Crystal  Symmetry  Theory  Result
CoNi2Sn8 intermetallic  No. 2  DFT (r2SCAN)  unit cell volume (Z = 1) 239.1 Å³
barium gallium oxide (Ba4Ga2O7)  No. 14  hybrid DFT (HSE06)  unit cell volume (78 atoms) 1384 Å³